Calculated properties

At the PBEsol+DMFT at 600 K with a fixed double counting level, Ti2V10Ga3Sb (space group Pmmm) (double counting: fixed, bands: pbesol, kelvin: 600) shows a magnetic-ion PDOS normalized to the total DOS at the poorer DMFT gap edge (0 when the gap is absent or determined by a wide band) of 0.00 % and an electronic heat capacity coefficient by DMFT of 109 mJ/(mol K²). According to r2SCAN+DMFT at 600 K with a fixed double counting, intermetallic ScNiSn (space group Pnma) has a magnetic-ion PDOS normalized to the total DOS at the poorer DMFT gap edge (0 when the gap is absent or determined by a wide band) of 0.00 % and an electronic heat capacity coefficient by DMFT of 3.48 mJ/(mol K²). According to PBEsol+DMFT at 600 K with a fixed double counting, ZrTi<sub>5</sub>C<sub>6</sub> (zirconium titanium carbide) (space group C2/m) has a magnetic-ion PDOS normalized to the total DOS at the poorer DMFT gap edge (0 when the gap is absent or determined by a wide band) of 0.00 % and an electronic heat capacity coefficient by DMFT of 5 mJ/(mol K²). According to PBEsol+DMFT at 600 K with a fixed double counting, intermetallic Nb<sub>2</sub>V<sub>4</sub>InSn (space group P4/mmm) (double counting: fixed, bands: pbesol, kelvin: 600) has a magnetic-ion PDOS normalized to the total DOS at the poorer DMFT gap edge (0 when the gap is absent or determined by a wide band) of 0.00 % and an electronic heat capacity coefficient by DMFT of 43.2 mJ/(mol K²). According to PBEsol+DMFT at 600 K with a fixed double counting, NbVSe<sub>4</sub> (niobium vanadium selenide) (space group P-6m2) (double counting: fixed, bands: pbesol, kelvin: 600) has a magnetic-ion PDOS normalized to the total DOS at the poorer DMFT gap edge (0 when the gap is absent or determined by a wide band) of 0.00 % and an electronic heat capacity coefficient by DMFT of 24 mJ/(mol K²). At the PBEsol+DMFT at 600 K with a fixed double counting level, Ti<sub>5</sub>As<sub>3</sub> (titanium arsenide) (space group P6<sub>3</sub>/mcm) shows a magnetic-ion PDOS normalized to the total DOS at the poorer DMFT gap edge (0 when the gap is absent or determined by a wide band) of 0.00 % and an electronic heat capacity coefficient by DMFT of 32.08 mJ/(mol K²). According to r2SCAN+DMFT at 600 K with a fixed double counting, Y4Co (space group Fdd2) has a magnetic-ion PDOS normalized to the total DOS at the poorer DMFT gap edge (0 when the gap is absent or determined by a wide band) of 0.00 % and an electronic heat capacity coefficient by DMFT of 15.75 mJ/(mol K²). At the PBEsol+DMFT at 600 K with a fixed double counting level, Y<sub>5</sub>Ni<sub>2</sub>As (yttrium nickel arsenide) (space group I4/mcm) shows a magnetic-ion PDOS normalized to the total DOS at the poorer DMFT gap edge (0 when the gap is absent or determined by a wide band) of 0.00 % and an electronic heat capacity coefficient by DMFT of 18.72 mJ/(mol K²). According to PBEsol+DMFT at 600 K with a fixed double counting, MnFe<sub>3</sub>Si<sub>4</sub> (manganese iron silicide) (space group R3) (double counting: fixed, bands: pbesol, kelvin: 600) has a magnetic-ion PDOS normalized to the total DOS at the poorer DMFT gap edge (0 when the gap is absent or determined by a wide band) of 0.00 % and an electronic heat capacity coefficient by DMFT of 32 mJ/(mol K²). At the r2SCAN+DMFT at 600 K with a fixed double counting level, Nd2Fe3CoSi4 (space group P4/nmm) (double counting: fixed, bands: r2scan, kelvin: 600) (remark: 4f levels left out) shows a magnetic-ion PDOS normalized to the total DOS at the poorer DMFT gap edge (0 when the gap is absent or determined by a wide band) of 0.00 % and an electronic heat capacity coefficient by DMFT of 51 mJ/(mol K²). At the PBEsol+DMFT at 600 K with a fixed double counting level, Sr<sub>3</sub>Ni<sub>8</sub>B<sub>8</sub> (strontium nickel boride) (space group P-1) (double counting: fixed, bands: pbesol, kelvin: 600) shows a magnetic-ion PDOS normalized to the total DOS at the poorer DMFT gap edge (0 when the gap is absent or determined by a wide band) of 0.00 % and an electronic heat capacity coefficient by DMFT of 17 mJ/(mol K²). At the PBEsol+DMFT at 600 K with a fixed double counting level, Ti<sub>10</sub>Ga<sub>3</sub>Sb<sub>3</sub> (titanium gallium antimonide) (space group P-62m) shows a magnetic-ion PDOS normalized to the total DOS at the poorer DMFT gap edge (0 when the gap is absent or determined by a wide band) of 0.00 % and an electronic heat capacity coefficient by DMFT of 38.1 mJ/(mol K²). According to PBEsol+DMFT at 600 K with a fixed double counting, intermetallic Ti<sub>2</sub>Co<sub>3</sub>CuGa<sub>2</sub> (space group P4<sub>2</sub>/mcm) (double counting: fixed, bands: pbesol, kelvin: 600) has a magnetic-ion PDOS normalized to the total DOS at the poorer DMFT gap edge (0 when the gap is absent or determined by a wide band) of 0.00 % and an electronic heat capacity coefficient by DMFT of 36.8 mJ/(mol K²). At the PBEsol+DMFT at 600 K with a fixed double counting level, CuAu-type NiPt shows a magnetic-ion PDOS normalized to the total DOS at the poorer DMFT gap edge (0 when the gap is absent or determined by a wide band) of 0.00 % and an electronic heat capacity coefficient by DMFT of 13.6 mJ/(mol K²). When Pt0.5Ni0.5 (alloy, disordered fcc, Fm-3m) is measured, the Sommerfeld coefficient is 12.81 mJ/(mol K²) (polycrystal, disordered, low-temperature specific heat). According to r2SCAN+DMFT at 600 K with a fixed double counting, C15 HfCo2 (space group Fd-3m) has a magnetic-ion PDOS normalized to the total DOS at the poorer DMFT gap edge (0 when the gap is absent or determined by a wide band) of 0.00 % and an electronic heat capacity coefficient by DMFT of 13.5 mJ/(mol K²). At the PBEsol+DMFT at 600 K with a fixed double counting level, K<sub>5</sub>Ti<sub>6</sub>Te<sub>12</sub> (potassium titanium telluride) (space group Cm) shows a magnetic-ion PDOS normalized to the total DOS at the poorer DMFT gap edge (0 when the gap is absent or determined by a wide band) of 0.00 % and an electronic heat capacity coefficient by DMFT of 117 mJ/(mol K²). At the PBEsol+DMFT at 600 K with a fixed double counting level, Ti4Sn (space group P21/m) (double counting: fixed, bands: pbesol, kelvin: 600) shows a magnetic-ion PDOS normalized to the total DOS at the poorer DMFT gap edge (0 when the gap is absent or determined by a wide band) of 0.00 % and an electronic heat capacity coefficient by DMFT of 26.65 mJ/(mol K²). At the r2SCAN+DMFT at 600 K with a fixed double counting level, C3 N4 Ti8 (space group C2/m) shows a magnetic-ion PDOS normalized to the total DOS at the poorer DMFT gap edge (0 when the gap is absent or determined by a wide band) of 0.00 % and an electronic heat capacity coefficient by DMFT of 9 mJ/(mol K²). At the r2SCAN+DMFT at 600 K with a fixed double counting level, intermetallic ZrTiZn<sub>4</sub> (space group F-43m) (double counting: fixed, bands: r2scan, kelvin: 600) shows a magnetic-ion PDOS normalized to the total DOS at the poorer DMFT gap edge (0 when the gap is absent or determined by a wide band) of 0.00 % and an electronic heat capacity coefficient by DMFT of 31.2 mJ/(mol K²). At the PBEsol+DMFT at 600 K with a fixed double counting level, Ti<sub>2</sub>MoC<sub>2</sub> (titanium molybdenum carbide) (space group C2/m) shows a magnetic-ion PDOS normalized to the total DOS at the poorer DMFT gap edge (0 when the gap is absent or determined by a wide band) of 0.00 % and an electronic heat capacity coefficient by DMFT of 7.70 mJ/(mol K²). At the r2SCAN+DMFT at 600 K with a fixed double counting level, LiCr<sub>2</sub>AlSi<sub>2</sub> (lithium chromium aluminum silicide) (space group P4mm) (double counting: fixed, bands: r2scan, kelvin: 600) shows a magnetic-ion PDOS normalized to the total DOS at the poorer DMFT gap edge (0 when the gap is absent or determined by a wide band) of 0.00 % and an electronic heat capacity coefficient by DMFT of 38.4 mJ/(mol K²). At the PBEsol+DMFT at 600 K with a fixed double counting level, intermetallic Hf<sub>2</sub>CoIn (space group C2/m) shows a magnetic-ion PDOS normalized to the total DOS at the poorer DMFT gap edge (0 when the gap is absent or determined by a wide band) of 0.00 % and an electronic heat capacity coefficient by DMFT of 8.92 mJ/(mol K²). At the r2SCAN+DMFT at 600 K with a fixed double counting level, intermetallic ScCo<sub>2</sub>Al (space group Fm-3m) (double counting: fixed, bands: r2scan, kelvin: 600) shows a magnetic-ion PDOS normalized to the total DOS at the poorer DMFT gap edge (0 when the gap is absent or determined by a wide band) of 0.00 % and an electronic heat capacity coefficient by DMFT of 1.2 mJ/(mol K²). According to PBEsol+DMFT at 600 K with a fixed double counting, Ti5CuSb2 (space group I4/mcm) has a magnetic-ion PDOS normalized to the total DOS at the poorer DMFT gap edge (0 when the gap is absent or determined by a wide band) of 0.00 % and an electronic heat capacity coefficient by DMFT of 26.4 mJ/(mol K²). According to PBEsol+DMFT at 600 K with a fixed double counting, La<sub>12</sub>Co<sub>6</sub>Te (lanthanum cobalt telluride) (space group Im-3) has a magnetic-ion PDOS normalized to the total DOS at the poorer DMFT gap edge (0 when the gap is absent or determined by a wide band) of 0.00 % and an electronic heat capacity coefficient by DMFT of 77.5 mJ/(mol K²). According to PBEsol+DMFT at 600 K with a fixed double counting, intermetallic Pr<sub>12</sub>Ni<sub>6</sub>Tl (space group Im-3) (remark: 4f levels left out) has a magnetic-ion PDOS normalized to the total DOS at the poorer DMFT gap edge (0 when the gap is absent or determined by a wide band) of 0.00 % and an electronic heat capacity coefficient by DMFT of 49.0 mJ/(mol K²). According to r2SCAN+DMFT at 600 K with a fixed double counting, ZrTiSi<sub>2</sub> (zirconium titanium silicide) (space group Pmc2<sub>1</sub>) (double counting: fixed, bands: r2scan, kelvin: 600) has a magnetic-ion PDOS normalized to the total DOS at the poorer DMFT gap edge (0 when the gap is absent or determined by a wide band) of 0.00 % and an electronic heat capacity coefficient by DMFT of 2.668 mJ/(mol K²). According to r2SCAN+DMFT at 600 K with a fixed double counting, Cu1 Fe2 Ni2 Pb1 Y12 (space group Immm) (double counting: fixed, bands: r2scan, kelvin: 600) has a magnetic-ion PDOS normalized to the total DOS at the poorer DMFT gap edge (0 when the gap is absent or determined by a wide band) of 0.00 % and an electronic heat capacity coefficient by DMFT of 27 mJ/(mol K²). At the r2SCAN+DMFT at 600 K with a fixed double counting level, hexagonal Laves phase MgCo<sub>2</sub> shows a magnetic-ion PDOS normalized to the total DOS at the poorer DMFT gap edge (0 when the gap is absent or determined by a wide band) of 0.00 % and an electronic heat capacity coefficient by DMFT of 18.6 mJ/(mol K²). At the r2SCAN+DMFT at 600 K with a fixed double counting level, ScTi<sub>2</sub>N<sub>3</sub> (scandium titanium nitride) (space group Immm) shows a magnetic-ion PDOS normalized to the total DOS at the poorer DMFT gap edge (0 when the gap is absent or determined by a wide band) of 0.00 % and an electronic heat capacity coefficient by DMFT of 5.70 mJ/(mol K²). At the PBEsol+DMFT at 600 K with a fixed double counting level, Fe<sub>3</sub>Al<sub>4</sub>Ge (iron aluminum germanide) (space group P4/nmm) (double counting: fixed, bands: pbesol, kelvin: 600) shows a magnetic-ion PDOS normalized to the total DOS at the poorer DMFT gap edge (0 when the gap is absent or determined by a wide band) of 0.00 % and an electronic heat capacity coefficient by DMFT of 9.6 mJ/(mol K²). At the r2SCAN+DMFT at 600 K with a fixed double counting level, V<sub>3</sub>Te (vanadium telluride) (space group Pm-3n) shows a magnetic-ion PDOS normalized to the total DOS at the poorer DMFT gap edge (0 when the gap is absent or determined by a wide band) of 0.00 % and an electronic heat capacity coefficient by DMFT of 7.2 mJ/(mol K²).